1. CsSm(CO3)2 (space group #15): r2SCAN (remark: 4f levels left out) E_above_hull 13 meV per atom, theoretical density 4.52 g/cm³
2. CsCuUSe3 (space group #63): r2SCAN+rVV10 E_above_hull 0.0 meV per atom, E_coh 4.52 eV/atom, theoretical density 6.42 g/cm³, DFT+SOC formation energy -1.345 eV/atom
3. CsLiCaCl4 (space group #11): r2SCAN+rVV10 E_above_hull 60 meV per atom, E_coh 3.88 eV/atom, theoretical density 2.81 g/cm³
4. Cs2AgAmCl6 (space group Fm-3m): r2SCAN+rVV10 E_above_hull 2 meV per atom, E_coh 3.60 eV/atom, theoretical density 4.45 g/cm³, DFT+SOC formation energy -2.092 eV/atom
5. SrMgCdCl6 (space group #163): r2SCAN+rVV10 E_above_hull 24 meV per atom, E_coh 3.61 eV/atom, theoretical density 3.11 g/cm³
6. Cs2SrCaBi2 (space group #115): r2SCAN+rVV10 E_above_hull 8 meV per atom, E_coh 2.71 eV/atom, theoretical density 4.80 g/cm³, DFT+SOC formation energy -0.891 eV/atom
7. OsOF3 (space group #63): r2SCAN+rVV10 E_above_hull 18 meV per atom, E_coh 4.58 eV/atom, theoretical density 7.57 g/cm³, DFT+SOC formation energy -1.761 eV/atom
8. WTe3SeBr (space group P-1): r2SCAN+rVV10 E_above_hull 35 meV per atom, E_coh 3.61 eV/atom, theoretical density 6.84 g/cm³, DFT+SOC formation energy -0.239 eV/atom
9. CuTiTeO6 (space group C2/c): r2SCAN+U E_above_hull 67 meV per atom, theoretical density 5.47 g/cm³, DFT+SOC formation energy -1.715 eV/atom
10. C14H8Cl4K2O5 (space group #15): r2SCAN+rVV10 E_above_hull 253 meV per atom, E_coh 5.03 eV/atom, theoretical density 1.90 g/cm³
11. Co(OH)Cl (space group #186): r2SCAN+U+rVV10 E_above_hull 29 meV per atom, theoretical density 3.74 g/cm³
12. Cu2FeGaO4 (space group #164): r2SCAN+U E_above_hull 9 meV per atom, theoretical density 5.90 g/cm³
13. CsPuF5 (space group C2/c): r2SCAN+U E_above_hull 84 meV per atom, theoretical density 4.21 g/cm³
14. Cs2CuF4 (space group #139): r2SCAN E_above_hull 47 meV per atom, E_coh 3.75 eV/atom, theoretical density 3.94 g/cm³
15. BiMg2FeO6 (space group #146): r2SCAN+U E_above_hull 21 meV per atom, theoretical density 6.11 g/cm³, DFT+SOC formation energy -1.958 eV/atom
16. KMg4Bi3 (space group #123): r2SCAN+rVV10 E_above_hull 0.0 meV per atom, E_coh 2.42 eV/atom, theoretical density 5.04 g/cm³, DFT+SOC formation energy -0.419 eV/atom